Q: What does PBEsol+DMFT give for the (11-20) surface of rhombohedral C1 Ti1 V1 [R3m] (4.5 Å slab)?
A: The electronic heat capacity coefficient γ is 8.352 mJ/(mol K²).

Q: What does PBEsol+DMFT give for cubic Al1 Co4 Nb1 [F-43m] ((1,1) superlattice)?
A: The electronic heat capacity coefficient γ is 25.116 mJ/(mol K²).

Task: estimate the r²SCAN+rVV10 result for Tl5Se2I [I4/mcm].
Answer: isochoric heat capacity (50 K) 154.4 J/(mol K), isochoric heat capacity (100 K) 185.6 J/(mol K), isochoric heat capacity (200 K) 196.0 J/(mol K), isochoric heat capacity (298 K) 197.6 J/(mol K), isochoric heat capacity (600 K) 199.2 J/(mol K) and isochoric heat capacity (1000 K) 199.2 J/(mol K)

Task: estimate the r2SCAN result for MoNi2 [P6/mmm].
Answer: entropy at 298.15 K 86.79 J/(mol K)

Q: What does r²SCAN+rVV10 give for InSnSe [P-3m1]?
A: The vibrational entropy (50 K) is 27.9 J/(mol K), the vibrational entropy (100 K) is 59.4 J/(mol K), the vibrational entropy (200 K) is 103.5 J/(mol K), the vibrational entropy (298 K) is 132.0 J/(mol K), the vibrational entropy (600 K) is 183.3 J/(mol K) and the vibrational entropy (1000 K) is 221.1 J/(mol K).

Task: estimate the r2SCAN result for orthorhombic Al2 Mg4 Y1 [Cmmm].
Answer: energy above hull 112 meV/atom, cohesive energy 2.73 eV/atom, states at Fermi level 0.36 per eV per atom, unenhanced Sommerfeld coefficient 5.88 mJ/(mol K²) and density 2.53 g/cm³

Q: What does r2SCAN give for NbWIr6 [P-6m2]?
A: The energy above hull is 0.0 meV/atom, the cohesive energy is 7.68 eV/atom, the states at Fermi level is 0.44 per eV per atom, the unenhanced Sommerfeld coefficient is 8.24 mJ/(mol K²), the density is 20.3 g/cm³ and the formation energy with spin-orbit coupling is -0.522 eV/atom.

Q: What does PBEsol+DMFT give for cubic Mo1 Ru1 Ti2 [Fm-3m]?
A: The electronic heat capacity coefficient γ is 9.372 mJ/(mol K²).

Q: What does r2SCAN give for spinel AgInCr4S8?
A: The vibrational entropy (50 K) is 28 J/(mol K), the vibrational entropy (100 K) is 98 J/(mol K), the vibrational entropy (200 K) is 248 J/(mol K), the vibrational entropy (298 K) is 364 J/(mol K), the vibrational entropy (600 K) is 592 J/(mol K) and the vibrational entropy (1000 K) is 767 J/(mol K).

Q: What does r²SCAN, harmonic give for wurtsalt ZnZrN2 (element: Zn)?
A: The ratio of the lowest phonon gap's upper edge to its lower (1 if there is no gap) by r2SCAN is 1.12, the zero-point energy by r2SCAN is 63.2 meV per atom, the vibrational entropy at 298 K by r2SCAN is 82.8 J/(mol K), the mean frequency of Zn's vibrations by r2SCAN is 163 cm⁻¹, the mean force constant of Zn by r2SCAN is 129 N/m and the root-mean-square displacement of Zn along one axis at 0 K by r2SCAN is 0.0436 Å.

Task: estimate the r2SCAN result for tetragonal Ga6 La1 Rh1 [P4/mmm].
Answer: energy above hull 0.0 meV/atom, cohesive energy 3.90 eV/atom, states at Fermi level 0.31 per eV per atom, unenhanced Sommerfeld coefficient 5.92 mJ/(mol K²) and density 7.32 g/cm³

Q: What does r2SCAN give for orthorhombic Ca2 Ni5 Si4 [Fmmm]?
A: The energy above hull is 63 meV/atom, the cohesive energy is 4.76 eV/atom, the states at Fermi level is 0.61 per eV per atom, the unenhanced Sommerfeld coefficient is 15.8 mJ/(mol K²) and the density is 4.91 g/cm³.

Q: What does r2SCAN give for hexagonal Ca1 Mg1 Rh1 [P-62m]?
A: The energy above hull is 20 meV/atom, the cohesive energy is 3.46 eV/atom, the states at Fermi level is 0.41 per eV per atom, the unenhanced Sommerfeld coefficient is 2.91 mJ/(mol K²) and the density is 4.43 g/cm³.

Q: What does PBEsol+DMFT give for cubic Pd3 Sn1 [Fm-3m] (in the Ni3Sn lattice)?
A: The electronic heat capacity coefficient γ is 2.976 mJ/(mol K²).

Q: What does r2SCAN give for monoclinic V5 W7 [C2/m]?
A: The energy above hull is 12 meV/atom, the cohesive energy is 6.67 eV/atom, the states at Fermi level is 0.60 per eV per atom, the unenhanced Sommerfeld coefficient is 17.0 mJ/(mol K²), the density is 14.46 g/cm³ and the formation energy with spin-orbit coupling is -0.068 eV/atom.

Task: estimate the r²SCAN+rVV10 result for orthorhombic Ge1 Hf1 S4 [Cmc21].
Answer: vibrational entropy (50 K) 15.6 J/(mol K), vibrational entropy (100 K) 49.8 J/(mol K), vibrational entropy (200 K) 117.0 J/(mol K), vibrational entropy (298 K) 168.0 J/(mol K), vibrational entropy (600 K) 265.8 J/(mol K) and vibrational entropy (1000 K) 340.8 J/(mol K)

Task: estimate the r2SCAN result for tetragonal Au3 Ga5 Y2 [P-4m2].
Answer: energy above hull 0.0 meV/atom, cohesive energy 3.93 eV/atom, states at Fermi level 0.34 per eV per atom, unenhanced Sommerfeld coefficient 7.9 mJ/(mol K²), density 9.62 g/cm³ and formation energy with spin-orbit coupling -0.680 eV/atom

Task: estimate the PBEsol+DMFT result for NbSn2 [I4/mcm].
Answer: electronic heat capacity coefficient γ 5.160 mJ/(mol K²)

Task: estimate the r2SCAN result for Sc4InN5 [I4/m].
Answer: entropy at 298.15 K 169.8 J/(mol K)

Task: estimate the r2SCAN result for TaCu [Pmmn].
Answer: energy above hull 94 meV/atom, cohesive energy 5.84 eV/atom, states at Fermi level 0.43 per eV per atom, unenhanced Sommerfeld coefficient 2.04 mJ/(mol K²), density 13.53 g/cm³ and formation energy with spin-orbit coupling 0.086 eV/atom

Q: What does PBEsol+DMFT give for tetragonal Al2 Ni1 Ru2 [I4mm] (uniaxial strain ε = -2.4% along [001])?
A: The electronic heat capacity coefficient γ is 14.735 mJ/(mol K²).

Task: estimate the r2SCAN result for orthorhombic Al1 Mg1 S4 Y1 [Imma].
Answer: vibrational entropy (50 K) 12.6 J/(mol K), vibrational entropy (100 K) 49.0 J/(mol K), vibrational entropy (200 K) 126.0 J/(mol K), vibrational entropy (298 K) 184.8 J/(mol K), vibrational entropy (600 K) 299.6 J/(mol K) and vibrational entropy (1000 K) 387.1 J/(mol K)

Q: What does PBEsol give for Ba2ZrTaO6 [Fm-3m]?
A: The lowest optical phonon at the zone centre (negative if imaginary) is 105.1 cm⁻¹, the mean linear thermal expansion coefficient at 300 K is 6.344 10⁻⁶/K, the mean Grüneisen parameter at 300 K is 1.385, the heat capacity at constant pressure at 300 K is 208.8 J/(mol K) and the entropy at 298.15 K is 240.4 J/(mol K).

Q: What does r2SCAN give for orthorhombic Ag1 Hf2 N1 [Cmcm]?
A: The energy above hull is 28 meV/atom, the cohesive energy is 6.10 eV/atom, the states at Fermi level is 0.30 per eV per atom, the unenhanced Sommerfeld coefficient is 2.80 mJ/(mol K²), the density is 12.7 g/cm³ and the formation energy with spin-orbit coupling is -1.005 eV/atom.